crystal & space group & functional & remark & result \\
\hline
tetragonal YbPdF4 & I4/mcm & r²SCAN & - & elastic constant C11 143 GPa; elastic constant C12 78.5 GPa; elastic constant C13 81.0 GPa; elastic constant C33 181 GPa; elastic constant C44 30.4 GPa; elastic constant C66 48.4 GPa \\
P4O7S & P-1 & r2SCAN+rVV10 & - & elastic constant C11 20.6 GPa; elastic constant C12 8.0 GPa; elastic constant C13 7.1 GPa; elastic constant C22 30.0 GPa; elastic constant C23 8.1 GPa; elastic constant C33 21.8 GPa \\
HfNb4In & Cmmm & r²SCAN & - & elastic constant C11 209 GPa; elastic constant C12 106 GPa; elastic constant C13 83.4 GPa; elastic constant C22 204 GPa; elastic constant C23 106 GPa; elastic constant C33 232 GPa \\
orthorhombic Pd2SnGe & Pmn2_1 & r²SCAN & - & elastic constant C44 75.7 GPa; elastic constant C55 60.0 GPa; elastic constant C66 74.5 GPa \\
hexagonal Y3Ag3Au2 & P-62m & r²SCAN & - & elastic constant C11 123 GPa; elastic constant C12 63.5 GPa; elastic constant C13 64.7 GPa; elastic constant C33 104 GPa; elastic constant C44 35.0 GPa \\
orthorhombic SrLaAuSeS2 & Cmcm & r2SCAN+rVV10 & elastically unstable & elastic constant C11 117 GPa; elastic constant C12 39.9 GPa; elastic constant C13 21.2 GPa; elastic constant C22 69.8 GPa; elastic constant C23 30.0 GPa; elastic constant C33 87.2 GPa \\
SrY2TiN4 & Cmcm & r²SCAN & - & elastic constant C11 262 GPa; elastic constant C12 65.7 GPa; elastic constant C13 82.5 GPa; elastic constant C22 254 GPa; elastic constant C23 63.9 GPa; elastic constant C33 253 GPa \\
SrAuZn2Si & I4mm & r²SCAN & - & elastic constant C11 140 GPa; elastic constant C12 29.1 GPa; elastic constant C13 58.3 GPa; elastic constant C33 128 GPa; elastic constant C44 41.5 GPa; elastic constant C66 31.3 GPa \\
tetragonal ScGa2Ge & P4/mmm & r²SCAN & - & elastic constant C11 130 GPa; elastic constant C12 60.6 GPa; elastic constant C13 62.6 GPa; elastic constant C33 125 GPa; elastic constant C44 32.8 GPa; elastic constant C66 24.2 GPa \\
tetragonal YCo2Ge2 & I4/mmm & r²SCAN & - & elastic constant C11 214 GPa; elastic constant C12 57.6 GPa; elastic constant C13 89.1 GPa; elastic constant C33 208 GPa; elastic constant C44 80.9 GPa; elastic constant C66 77.7 GPa \\
orthorhombic MnAu2Sn6 & Immm & r²SCAN & - & elastic constant C11 88.4 GPa; elastic constant C12 50.1 GPa; elastic constant C13 60.0 GPa; elastic constant C22 99.1 GPa; elastic constant C23 51.1 GPa; elastic constant C33 80.5 GPa \\
Ba2In2O5 & P4/mmm & r²SCAN & - & elastic constant C11 169 GPa; elastic constant C12 148 GPa; elastic constant C13 59.3 GPa; elastic constant C33 140 GPa; elastic constant C44 41.7 GPa; elastic constant C66 80.1 GPa \\
triclinic Sr2MoO5 & P1 & r²SCAN & - & elastic constant C11 108 GPa; elastic constant C12 39.8 GPa; elastic constant C13 38.7 GPa; elastic constant C22 68.5 GPa; elastic constant C23 46.9 GPa; elastic constant C33 104 GPa \\
monoclinic MgMnScS4 & C2/c & r²SCAN & - & elastic constant C11 93.5 GPa; elastic constant C12 66.2 GPa; elastic constant C13 58.2 GPa; elastic constant C22 93.5 GPa; elastic constant C23 59.9 GPa; elastic constant C33 93.5 GPa \\
quadruple perovskite EuCu3Mn4O12 & - & r2SCAN+U & - & elastic constant C11 348 GPa; elastic constant C12 147 GPa; elastic constant C44 103 GPa \\
orthorhombic Mg2Ag3Au3 & Immm & r²SCAN & elastically unstable & elastic constant C44 49.9 GPa; elastic constant C55 49.5 GPa; elastic constant C66 -2.3 GPa \\
orthorhombic barium metaniobate & Pbam & r²SCAN & - & elastic constant C44 59.6 GPa; elastic constant C55 87.5 GPa; elastic constant C66 54.2 GPa \\
hexagonal Zr5AlPb3 & P6_3/mcm & r²SCAN & - & elastic constant C11 200 GPa; elastic constant C12 69.7 GPa; elastic constant C13 52.7 GPa; elastic constant C33 202 GPa; elastic constant C44 62.7 GPa \\
TiCu3 & Pmmn & r²SCAN & - & elastic constant C44 63.1 GPa; elastic constant C55 39.1 GPa; elastic constant C66 54.7 GPa \\
monoclinic MgMnCrS4 & C2/c & r²SCAN & - & elastic constant C46 -0.9 GPa \\
monoclinic BaZnB2O5 & C2 & r²SCAN & - & elastic constant C46 -1.9 GPa \\
monoclinic Ta6NbW2 & C2/m & r²SCAN & - & elastic constant C44 62.6 GPa; elastic constant C55 71.6 GPa; elastic constant C66 68.8 GPa; elastic constant C15 0.6 GPa; elastic constant C25 2.4 GPa; elastic constant C35 -0.9 GPa \\
monoclinic Sr2MgAg3 & Cm & r²SCAN & - & elastic constant C44 19.7 GPa; elastic constant C55 15.0 GPa; elastic constant C66 18.4 GPa; elastic constant C15 2.3 GPa; elastic constant C25 7.3 GPa; elastic constant C35 -2.5 GPa \\
FeSi-type osmium monosilicide & P2_13 & r²SCAN & - & elastic constant C11 268 GPa; elastic constant C12 202 GPa; elastic constant C44 166 GPa \\